A15 BiNb3; r2SCAN meta-GGA; E_above_hull 0.0 meV/atom; atomisation energy per atom 5.44 eV atom⁻¹; DOS at the Fermi level 0.31 per eV per atom; γ_band 2.88 mJ/(mol K²); calculated density 10.56 g/cm^3; heat of formation with spin-orbit effects included -0.009 eV atom⁻¹
PtFeZr2Sb2 (#122); r2SCAN meta-GGA; phonon contribution to the entropy (T = 50 K) 16.2 J/(mol K); phonon contribution to the entropy (T = 100 K) 61.2 J/(mol K); phonon contribution to the entropy (T = 200 K) 141.0 J/(mol K); phonon contribution to the entropy (T = 298 K) 195.6 J/(mol K); phonon contribution to the entropy (T = 600 K) 297.0 J/(mol K); phonon contribution to the entropy (T = 1000 K) 372.6 J/(mol K)
Nd7Ba2P6 (#166), element: Ba; a learned potential, harmonic, at constant volume, without any electrons' part, on a structure that the potential relaxed and DFT didn't; harmonic heat capacity at 298 K by a learned potential 352 J/(mol K)
NbTiAlO6 (#7); a learned potential, harmonic, at constant volume, on a structure that the potential relaxed and DFT didn't; harmonic heat capacity at 298 K by a learned potential 158.4 J/(mol K)
AlZnDy (#194); r2SCAN meta-GGA; E_above_hull 13 meV/atom; DOS at the Fermi level 0.61 per eV per atom; γ_band 4.32 mJ/(mol K²); calculated density 6.90 g/cm^3
Ho5NiSb2 (Pnma); r²SCAN+rVV10; E_above_hull 0.0 meV/atom; DOS at the Fermi level 0.49 per eV per atom; γ_band 9.20 mJ/(mol K²); calculated density 9.18 g/cm^3; non-4f contribution to the total magnetic moment 0.98 μB per formula unit; heat of formation with spin-orbit effects included -0.865 eV atom⁻¹
Sr5Si3H (I4/mcm); r2SCAN meta-GGA; E_above_hull 2 meV/atom; atomisation energy per atom 3.34 eV atom⁻¹; DOS at the Fermi level 0.46 per eV per atom; γ_band 9.72 mJ/(mol K²); calculated density 3.39 g/cm^3
Al7In6 (#166); r2SCAN meta-GGA; E_above_hull 138 meV/atom; atomisation energy per atom 2.90 eV atom⁻¹; DOS at the Fermi level 0.39 per eV per atom; γ_band 12.1 mJ/(mol K²); calculated density 5.37 g/cm^3
WPd6Cu (P4/mmm); r2SCAN meta-GGA; E_above_hull 1 meV/atom; atomisation energy per atom 4.66 eV atom⁻¹; DOS at the Fermi level 0.42 per eV per atom; γ_band 7.92 mJ/(mol K²); calculated density 12.68 g/cm^3; heat of formation with spin-orbit effects included -0.101 eV atom⁻¹
perovskite VDyO3; r²SCAN+U; phonon contribution to the entropy (T = 50 K) 6.0 J/(mol K); phonon contribution to the entropy (T = 100 K) 22.0 J/(mol K); phonon contribution to the entropy (T = 200 K) 60.5 J/(mol K); phonon contribution to the entropy (T = 298 K) 94.5 J/(mol K); phonon contribution to the entropy (T = 600 K) 170.0 J/(mol K); phonon contribution to the entropy (T = 1000 K) 231.0 J/(mol K)
MnWO4(SeO3) (P21/c); PET-OMat, harmonic, at constant volume, on a structure that the potential relaxed and DFT didn't; harmonic heat capacity at 298 K by a learned potential 186 J/(mol K)
ZnBeSi2N4 (I-4); r2SCAN meta-GGA; phonon contribution to the entropy (T = 50 K) 1.6 J/(mol K); phonon contribution to the entropy (T = 100 K) 11.2 J/(mol K); phonon contribution to the entropy (T = 200 K) 44.0 J/(mol K); phonon contribution to the entropy (T = 298 K) 80.8 J/(mol K); phonon contribution to the entropy (T = 600 K) 182.4 J/(mol K); phonon contribution to the entropy (T = 1000 K) 274.4 J/(mol K)
Ba4GeSeBr2 (#10); r²SCAN+rVV10; E_above_hull 11 meV/atom; atomisation energy per atom 4.13 eV atom⁻¹; DOS at the Fermi level 0.10 per eV per atom; γ_band 1.84 mJ/(mol K²); calculated density 4.67 g/cm^3
Sn5Ir3Sr2 (#72); r2SCAN meta-GGA; E_above_hull 29 meV/atom; atomisation energy per atom 4.65 eV atom⁻¹; DOS at the Fermi level 0.43 per eV per atom; γ_band 10.2 mJ/(mol K²); calculated density 9.67 g/cm^3; heat of formation with spin-orbit effects included -0.511 eV atom⁻¹
Nb5Ta2 (#139); r2SCAN meta-GGA; E_above_hull 2 meV/atom; atomisation energy per atom 6.87 eV atom⁻¹; DOS at the Fermi level 1.32 per eV per atom; γ_band 21.77 mJ/(mol K²); calculated density 10.88 g/cm^3; heat of formation with spin-orbit effects included -0.003 eV atom⁻¹
Co7As4 (#38); r2SCAN meta-GGA; E_above_hull 151 meV/atom; atomisation energy per atom 4.05 eV atom⁻¹; DOS at the Fermi level 0.34 per eV per atom; γ_band 8.8 mJ/(mol K²); calculated density 8.66 g/cm^3